DFT results

- CuGa2Al2 (I4/mmm), spin-orbit: if heavy: r2SCAN with the coupling to phonons electronic heat capacity coefficient calculated with r2SCAN, after any correction for spin-orbit interaction 5.67 mJ/(mol K²)